compound, symmetry, case, functional, D(E) averaged from about 0.4 eV below to about 0.4 eV above E_F [states/eV per atom]
LaPdAlGa, C2/m, 2 + 2 superlattice, PBEsol, 0.710